Computed values

- AlCr2Ni9 (space group P4/mmm, tetragonal): DFT (r2SCAN) magnetization 0.31 T, spin polarisation at the Fermi level 89 %
- Ra2La2NiW2O12 (space group R-3m): r²SCAN+U magnetization 0.089 T
- Ba5Sr4 (space group I4/mmm): DFT (r2SCAN) magnetization 0.006 T, spin polarisation at the Fermi level 29 %
- FeLa2Mg4Pt (space group Amm2, orthorhombic): DFT (r2SCAN) magnetization 0.13 T, spin polarisation at the Fermi level -5 %
- Cr4MgMnSe8 (space group F-43m, cubic): DFT (r2SCAN) magnetization 0.65 T
- C16H30N2NiO10 (space group P-1, triclinic): r²SCAN+rVV10 magnetization 0.049 T
- Cu3Fe (space group P-6m2, hexagonal): DFT (r2SCAN) magnetization 0.72 T, spin polarisation at the Fermi level -28 %
- C28H30MnN4O8 (space group P-1, triclinic): r²SCAN+rVV10 magnetization 0.090 T
- In3Sc2Te6U (space group C2/m, monoclinic): r²SCAN+rVV10 magnetization 0.092 T, spin polarisation at the Fermi level 72 %
- LaNi4Cu (space group Cmmm): DFT (r2SCAN) magnetization 0.084 T, spin polarisation at the Fermi level -30 %
- AgIn2La6 (space group P-62m, hexagonal): DFT (r2SCAN) magnetization 0.032 T, spin polarisation at the Fermi level -2 %
- Ca3CoO6 (space group C2, monoclinic): r²SCAN+U magnetization 0.28 T